## Co2NiFeGe8 (space group Immm)
r2SCAN results
average distance from Ni to its 6 nearest neighbors: 2.360 Å